{"compound": "Br2HLa", "space_group": "P6_3/mmc", "method": "rVV10", "softest optical mode frequency at q = 0 (negative if unstable) [cm-1]": 21.11}